DFT results

PET-OMat-S (machine-learned potential) run on triclinic As5P3 (P1) (remark: doubtful: it includes the strain energy of another functional's geometry) finished: energy of mixing from P and As in the Cmce structure = 38.91 meV/atom